| Crystal | Symmetry | Case | Theory | Remark | Calculated Eg^QP (G₀W₀) [eV] |
|---|---|---|---|---|---|
| CsSbCl4 | C2/m | - | G₀W₀@r²SCAN | - | 5.40 |
| BeCd₄S₅ | I-4 | - | G₀W₀@r²SCAN | - | 2.96 |
| ordered Tl₄Al₂SiTe₁.₅Se₅.₅ | P1 | - | G₀W₀@r²SCAN | - | 2.41 |
| Pb3Ti2O7 | I4/mmm | - | G₀W₀@r²SCAN | - | 2.83 |
| LiNa₃TeO₅ | P-1 | atoms: as cut | G₀W₀@r²SCAN | - | 5.63 |
| PbCaSr | Pnma | - | G₀W₀@r²SCAN | - | 0.72 |
| Li3AlGeO5 | Pna21 | - | G₀W₀@r²SCAN | - | 7.60 |
| ZnTbCsSe₃ | Cmcm | - | G₀W₀@r²SCAN | 4f levels left out | 3.79 |